{"compound": "Mg₆SSe₅", "space_group": "P3m1, No. 156", "method": "PBE", "unit cell volume [Å³]": 314.5, "number of formula units Z": 1}
{"compound": "Cd₂SeTe", "space_group": "P4̄m2, No. 115", "method": "Stillinger-Weber (force field)", "unit cell volume [Å³]": 122.9, "number of atoms in the cell": 4}
{"compound": "Be2PoTe", "space_group": "Pmc21", "method": "r2SCAN+rVV10", "unit cell volume [Å³]": 189.1, "number of atoms in the cell": 8, "volume per atom [Å³]": 23.64}
{"compound": "Y2AgGa3", "space_group": "P3m1", "method": "r2SCAN", "unit cell volume [Å³]": 125.2, "number of atoms in the cell": 6}
{"compound": "In3PaSn2Te6", "space_group": "C2/m", "method": "r2SCAN+rVV10", "unit cell volume (24 atoms) [Å³]": 805.7, "volume per atom [Å³]": 33.57}
{"compound": "Na₂Li₃CrF₈", "space_group": "R3̄m, No. 166", "method": "PBE+U", "unit cell volume (hexagonal axes) [Å³]": 520.4, "number of atoms in the cell": 42}
{"compound": "TiNb₂As₂Te₂", "space_group": "P3̄m1, No. 164", "method": "r2SCAN+rVV10", "unit cell volume (7 atoms) [Å³]": 151.8}
{"compound": "K₂NpSnBr₈", "space_group": "P2/m, No. 10", "method": "r2SCAN+U", "unit cell volume (12 atoms) [Å³]": 465.8, "volume per atom [Å³]": 38.82}
{"compound": "Cu4TeS3", "space_group": "Pmn21", "method": "r2SCAN", "unit cell volume [Å³]": 301.8, "number of formula units Z": 2, "volume per atom [Å³]": 18.86}
{"compound": "CdHg₂ZnS₄", "space_group": "Cm, No. 8", "method": "PBEsol", "unit cell volume [Å³]": 381.6, "number of atoms in the cell": 16, "volume per atom [Å³]": 23.85}
{"compound": "PtSc₆S₄", "space_group": "Cmcm, No. 63", "method": "r2SCAN", "unit cell volume (44 atoms) [Å³]": 822.8}
{"compound": "C₁₁H₁₄BrNO₃S", "space_group": "P1̄, No. 2", "method": "r2SCAN+rVV10", "unit cell volume (Z = 2) [Å³]": 613.8}
{"compound": "Co2O3", "space_group": "C2/c", "method": "r2SCAN+U+rVV10", "unit cell volume [Å³]": 866.4, "number of atoms in the cell": 80}
{"compound": "SnGe6Pb", "space_group": "P3m1", "method": "PBE", "unit cell volume (Z = 1) [Å³]": 223.2, "volume per atom [Å³]": 27.90}
{"compound": "Y₂Ni₃", "space_group": "Cmce, No. 64", "method": "r2SCAN", "unit cell volume [Å³]": 346.0, "number of formula units Z": 4, "volume per atom [Å³]": 17.30}
{"compound": "chalcopyrite MgSnP₂", "method": "LDA", "unit cell volume [Å³]": 387.0, "number of atoms in the cell": 16, "volume per atom [Å³]": 24.19}
{"compound": "Sr₂LuRuO₆", "space_group": "P4/mmm, No. 123", "method": "PBEsol", "remark": "not the ground state", "unit cell volume (Z = 1) [Å³]": 135.1, "volume per atom [Å³]": 13.51}
{"compound": "beta-Fe₄Se₅", "method": "r2SCAN+rVV10", "unit cell volume (Z = 2) [Å³]": 410.4}
{"compound": "IrO₂ (iridium oxide)", "space_group": "P4₂/mnm, No. 136", "method": "PET-OMAD-S (machine-learned potential)", "unit cell volume (Z = 2) [Å³]": 63.14}
{"compound": "RbTl₃Si₂Se₆", "space_group": "P1, No. 1", "method": "PBEsol", "unit cell volume (Z = 1) [Å³]": 350.9, "volume per atom [Å³]": 29.25}
{"compound": "Ba₂ZrTiO₆", "space_group": "P4/mmm, No. 123", "method": "MACE-MPA-0 (machine-learned potential)", "unit cell volume [Å³]": 143.1, "number of formula units Z": 1, "volume per atom [Å³]": 14.31}
{"compound": "AlSCl", "space_group": "P2₁/m, No. 11", "method": "HSE06+D3", "unit cell volume [Å³]": 154.6, "number of atoms in the cell": 6, "volume per atom [Å³]": 25.76}
{"compound": "Co₂Ni₅Si₁₄", "space_group": "C2/m, No. 12", "method": "r2SCAN", "unit cell volume (Z = 2) [Å³]": 534.2, "volume per atom [Å³]": 12.72}
{"compound": "Ca₂Pd₂In", "space_group": "C2/c, No. 15", "method": "r2SCAN", "unit cell volume (Z = 4) [Å³]": 460.8, "volume per atom [Å³]": 23.04}
{"compound": "Ru3CdAl4", "space_group": "Pmmm", "method": "PBEsol", "unit cell volume (Z = 1) [Å³]": 112.2}
{"compound": "CuAl₇", "space_group": "P4/mmm, No. 123", "method": "vdW-DF", "unit cell volume (Z = 1) [Å³]": 130.1}
{"compound": "Cu₃Ga₂(SeO₃)₆", "space_group": "P2₁/c, No. 14", "method": "r2SCAN", "unit cell volume (58 atoms) [Å³]": 761.0, "volume per atom [Å³]": 13.12}
{"compound": "Na8Cu5O10", "space_group": "Cm", "method": "r2SCAN", "unit cell volume [Å³]": 599.4, "number of formula units Z": 2}
{"compound": "Ni₂Ga₃", "space_group": "P3̄m1, No. 164", "method": "PBE", "unit cell volume (5 atoms) [Å³]": 70.78}
{"compound": "NiMnF₅", "space_group": "Immm, No. 71", "method": "r2SCAN+U", "unit cell volume (14 atoms) [Å³]": 179.9, "volume per atom [Å³]": 12.85}
{"compound": "ScReO₅", "space_group": "Pnma, No. 62", "method": "r2SCAN", "unit cell volume [Å³]": 551.6, "number of formula units Z": 4, "volume per atom [Å³]": 19.70}
{"compound": "RbPaAt6", "space_group": "C2/m", "method": "r2SCAN+rVV10", "unit cell volume (16 atoms) [Å³]": 806.1}